Compound & Space group & Case & expt. & Theory & Remark & Result \\
\hline
Sr$_{2}$PtCu$_{3}$As$_{4}$ & P$\bar{4}$m2 & - & - & r²SCAN & - & spectral position of the reflectivity minimum 540 nm; reflectivity at the dip wavelength 32 % \\
HfH$_{2}$Se$_{2}$ & C2/m & - & - & r²SCAN+D3(BJ) & doubtful & harmonic mean of the directional hole effective masses 0.295 mₑ \\
Zr$_{2}$PS & R3m & - & - & r²SCAN & - & modulus of elasticity in shear 67 GPa; E 172 GPa \\
Rb$_{2}$LiPuBr$_{6}$ & P2$_{1}$/c & - & - & r²SCAN+rVV10 & - & computed bandgap 1.09 eV \\
Na$_{14}$Cd$_{2}$O$_{9}$ & P$\bar{3}$ & Li dopant on a Cd site (Li$_{\mathrm{Cd}}$) & - & HSE06 & further charges may be stable & (0/-) thermodynamic transition level above the valence band edge 1.08 eV; (0/-) thermodynamic transition level below the conduction band edge 1.80 eV \\
BaCo$_{6}$Ga$_{12}$ & R$\bar{3}$m & - & - & r²SCAN & - & mean Bader atomic volume of barium 25.3 Å^3; mean Bader atomic volume of cobalt 14.1 Å^3; mean Bader atomic volume of gallium 15.3 Å^3 \\
ScTi2N3 & Immm & (010) surface, ending in ScTi2N3 over ScTi2N3 & - & r²SCAN & - & directionally averaged tensile surface stress 3.8 N/m \\
CuPtSe$_{4}$ & C2/m & - & - & r²SCAN+rVV10 & - & volume-normalised absorption cross-section of a small spherical particle in water over 400–700 nm 16 μm²/μm³; volume-normalised absorption cross-section of a small spherical particle in water over 700–1350 nm 3.9 μm²/μm³ \\
Sr2CaWO6 & I4/m & Li on Ca's site, in the growth that favours it most & - & r²SCAN with HSE06 band edges & further charges may be stable; The perfect crystal gains by a distortion that a defect or a carrier set off in another calculation, so it is probably unstable at 0 K, and these numbers are for the undistorted form & defect formation energy with E$_{F}$ halfway between the VBM and CBM -0.14 eV \\
MgPtPdSi & Pmmm & - & - & HSE06 & - & computed bandgap 0.00 eV \\
La$_{2}$SeS & R$\bar{3}$m & - & - & HSE06 & - & computed bandgap 0.00 eV \\
TiCoRh4Zn2 & P4/mmm & - & - & r²SCAN & - & mean Bader atomic volume of titanium 8.9 Å^3; mean Bader atomic volume of cobalt 10.6 Å^3; mean Bader atomic volume of rhodium 16.7 Å^3; mean Bader atomic volume of zinc 10.8 Å^3 \\
PdSi3P2 & P1 & - & - & r²SCAN & - & elastic stiffness C45 -9.0 GPa; elastic stiffness C46 -21.1 GPa; elastic stiffness C56 6.0 GPa \\
Zr$_{5}$Ge$_{4}$ & P6$_{3}$/mcm & - & - & r²SCAN & - & real permittivity ε′ at 633 nm 5.8; imaginary part of the dielectric function at 633 nm 22 \\
NiAl(110) on HfSi(210) (FeB structure) & - & - & - & r²SCAN+rVV10 & - & interfacial cleavage energy 2.80 J/m^2; adhesion energy W$_{ad}$ (capped at twice the metal's surface energy) 2.80 J/m^2; contact angle θ 66 degrees; interfacial distance 1.78 Å \\
P$\bar{6}$m2 niobium nitride (10$\bar{1}$0)/F$\bar{4}$3m indium antimonide (100) interface & - & - & - & r²SCAN+rVV10 & - & shortest nearest-neighbour distance across the interface 2.25 Å; interface dipole 1.63 eV \\
K2MnCl5 & I4mm & - & - & HSE06 & - & computed bandgap 1.84 eV \\
a-Al$_{2}$O$_{3}$–largely disordered Au$_{3}$Nb interface, with 7 interfacial O atoms per nm² & - & - & - & r²SCAN & a learned potential made the glass & metal work function after separation from the dielectric 5.463 eV \\
Hf3Mn2Ir & P4/mmm & - & - & r²SCAN & - & magnetic moment per atom 0.11 μB per atom \\
CuZrTe$_{2}$ & P2$_{1}$/m & - & - & r²SCAN+rVV10 & - & maximum ρλ over the transport axes 90.3 ×10⁻¹⁶ Ω m² \\
Ti$_{5}$Pt$_{3}$ & P6$_{3}$/mcm & - & - & r²SCAN & - & density of states at the Fermi level 0.64 per eV per atom \\
Cd$_{4}$BeS$_{5}$ & I$\bar{4}$ & electrons as charge carriers & - & HSE06 + SOC & - & S at carrier concentration 1e+18 cm⁻³ and T = 900 K -436 uV/K; S at carrier concentration 1e+19 cm⁻³ and T = 900 K -243 uV/K; S at carrier concentration 1e+20 cm⁻³ and T = 900 K -91 uV/K \\
BaPbMgBr$_{6}$ & P$\bar{3}$1c & - & - & r²SCAN+rVV10 & - & distance to the convex hull 71 meV atom⁻¹; E$_{coh}$ per atom 3.48 eV per atom; density ρ 4.46 g/cm^3; ΔE$_{f}$ with SOC -1.669 eV per atom \\
Ra$_{2}$ScNbO$_{6}$ & Fm$\bar{3}$m & - & - & r²SCAN shifted to the HSE06 gap & - & RI (long-wavelength limit) 2.13; ion-clamped dielectric constant 4.56; real refractive index (589 nm) 2.19; Abbe value 28; direct absorption onset at α = 1 μm⁻¹ 4.36 eV; computed absorption threshold measured from the band-gap energy 0.11 eV \\
amorphous Zr$_{2}$Al$_{2}$O$_{7}$ & - & W dopant on a Zr site (W$_{\mathrm{Zr}}$), mean over sites & - & HSE06 & this method missed its lab check; a learned potential made the glass; only 3 of 6 sites gave a value; often inside a band & vertical defect level above E$_{v}$, charge state 0 to -1 5.54 eV; vertical defect level below E$_{c}$, charge state 0 to -1 -0.19 eV \\
K$_{6}$PbF$_{8}$ & R$\bar{3}$ & - & - & r²SCAN shifted to the HSE06 gap + SOC & - & RI (long-wavelength limit) 1.50; ion-clamped dielectric constant 2.25; real refractive index (589 nm) 1.52; static electronic birefringence 0.002; 589 nm birefringence 0.002; Abbe value 45 \\
Mn$_{2}$CoPd & P4/mmm & - & - & r²SCAN & - & absorptive part of the interband relative permittivity at 0.5 eV 30; absorptive part of the interband relative permittivity at 0.75 eV 26; absorptive part of the interband relative permittivity at 1 eV 22; absorptive part of the interband relative permittivity at 1.25 eV 19; absorptive part of the interband relative permittivity at 1.5 eV 19; absorptive part of the interband relative permittivity at 2 eV 14 \\
NiNb2O6 & Pbcn & - & band gap 2.2 eV (columbite-type orthorhombic) & B3LYP & - & computed minimum vertical gap between the valence and conduction bands 4.64 eV \\
In$_{5}$Ga$_{3}$P$_{4}$As$_{4}$ & Cm & +0.5% biaxial strain in the (010) plane & - & HSE06 & - & longest center-to-vertex distance in the Ga coordination polyhedron 2.508 Å; strain perpendicular to the (010) plane -0.287 % \\
Nb$_{4}$As$_{3}$ & Cmcm & - & - & r²SCAN & - & absorptive part of the interband relative permittivity at 0.5 eV 82; absorptive part of the interband relative permittivity at 0.75 eV 51; absorptive part of the interband relative permittivity at 1 eV 48; absorptive part of the interband relative permittivity at 1.25 eV 32; absorptive part of the interband relative permittivity at 1.5 eV 28; absorptive part of the interband relative permittivity at 2 eV 21 \\
TaNi7 & C2/m & spins ferromagnetic & - & vdW-DF2 & - & computed bandgap 0.00 eV \\
HfCoB$_{4}$ & Cmmm & - & - & r²SCAN & - & modulus of elasticity in shear 179 GPa; E 436 GPa; Poisson's ratio (μ) 0.22; density ρ 9.06 g/cm^3; bulk modulus (K) 251 GPa; universal anisotropy factor A$_{U}$ 0.32 \\